Compound	Symmetry	Theory	Result
IrN2	P21/c	B3LYP+SOC	unit cell volume 112.5 Å³; number of atoms in the cell 12
TlAuSnS3	P21/m	r2SCAN+rVV10	unit cell volume 304.6 Å³; number of formula units Z 2
CaMgAg4Au	I-4m2	HSE12s	volume of the unit cell 284.0 Å³; number of formula units Z 2
Os7Ir5	R-3	r2SCAN meta-GGA	cell volume (hexagonal axes) 508.0 Å³; number of atoms in the cell 36
CoGe2	C2/m	PET-OMat-S (machine-learned potential)	volume of the unit cell (12 atoms) 177.0 Å³
Os2ErSi2	I4/mmm	SevenNet-0 (machine-learned potential)	unit cell volume 167.5 Å³; number of formula units Z 2; volume per atom 16.75 Å³
Zn7IrCa2	P-4m2	r2SCAN meta-GGA	cell volume (10 atoms) 179.9 Å³
LiSr4TaNb2O12	I4/mmm	MACE-MPA-0 (machine-learned potential)	conventional cell volume (Z = 2) 540.0 Å³
Hg2SiTe4	P1	DFT (PBEsol)	unit cell volume (14 atoms) 463.6 Å³
NiCu2S2	P-421m	r2SCAN meta-GGA	unit cell volume (Z = 2) 146.5 Å³
Al3ScN4	Cm	SevenNet-l3i5+D3(BJ) (machine-learned potential)	cell volume V 180.9 Å³; number of formula units Z 2
Al4LaSi3	P-3	r2SCAN meta-GGA	unit cell volume 1039 Å³; number of atoms in the cell 48; volume per atom 21.65 Å³
AgRb2Cl7	C2/m	DFT (PBEsol)	volume of the unit cell 585.0 Å³; number of atoms in the cell 20
BaPd2GeAs	I4/mmm	r2SCAN meta-GGA	cell volume (20 atoms) 421.4 Å³; volume per atom 21.07 Å³
AgPdTi2	Fm-3m	HSEsol	unit-cell volume (Z = 4) 260.9 Å³
NbTa2	I4/mmm	r2SCAN meta-GGA	volume of the unit cell 108.2 Å³; number of formula units Z 2; volume per atom 18.03 Å³